DFT results

| crystal | symmetry | case | theory | remark | result |
|---|---|---|---|---|---|
| KAu2AsS4 | I222, orthorhombic | - | r²SCAN+rVV10 | - | magnitude of the As quadrupole coupling constant 9.00 MHz; highest As NQR frequency 4.52 MHz; electric field gradient (EFG) Vzz at sulfur nuclei 19.5 ×10²¹ V/m²; EFG asymmetry parameter η at the S site 0.81; magnitude of the S quadrupole coupling constant 32.8 MHz; highest S NQR frequency 18.1 MHz |
| Cu2SiSe3 | Cm | Cm order with 56% unlike pairs | PBEsol | doubtful: it relaxed to a cell whose proportions differ from the given one's by over 8% | average volume per atom 20.5 Å³ per atom |
| TaMn2Pt9 | P4/mmm, tetragonal | - | r2SCAN | - | magnitude of the Mn quadrupole coupling constant 3.46 MHz; highest Mn NQR frequency 1.04 MHz |
| Mg7Ni2In2 | Immm, orthorhombic | - | r2SCAN | - | g(EF) 0.31 per eV per atom |
| Fe3Ni3Si2 | Pmmm, orthorhombic | - | r2SCAN | metallic, and in good metals electrons carry most of the heat | ratio of bulk modulus to shear modulus 2.56; longitudinal sound velocity 6.36 km/s; vt 3.23 km/s; mean sound speed 3.62 km/s; characteristic Debye temperature Θ 484 K; lower limit of lattice thermal conductivity 1.4 W/mK |
| NdCl3·6H2O | P2/c, monoclinic | - | HSE06 | 4f levels left out | theoretical band gap Eg 7.02 eV |
| shannonite (Pb2O(CO3)) | - | - | r2SCAN | - | maximum polar-mode LO frequency ωLO 1503 cm-1 |
| Pt4Zn | I4/m, tetragonal | - | r2SCAN | - | CIE 1976 lightness 86; CIE a* -1; b* 2; C*ab 2 |
| Ba2HoCu3O6 | P4/mmm, tetragonal | - | r²SCAN shifted to the HSE06 gap | - | long-wavelength refractive index 2.18; optical permittivity ε_opt 4.76; index of refraction at 589 nm 2.30; long-wavelength birefringence 0.327; refractive-index anisotropy at 589 nm 0.435; direct-transition absorption onset at α = 1 × 10⁴ cm⁻¹ 3.06 eV |
| β-ZrSi | - | +1.2% uniaxial deformation along [010] | HISS | - | DOS within ~0.2 eV of EF 0.206 states/eV per atom; average Fermi velocity 6.155 10⁵ m/s; strain-induced change in total energy 2.603 meV per atom; uniaxial stress (tension positive) 4.019 GPa |
| Sn5S9Se | P3m1, trigonal | In_Sn (site 5 of 5), 1 out of 15 | PET-OMat-S+D3(BJ) (machine-learned potential) | - | substitution energy 0.57 eV |
| Sc4Mg3Ni | P4/mmm, tetragonal | - | r2SCAN | - | CIE 1976 lightness 77; CIE a* 1; b* 3; C*ab 4 |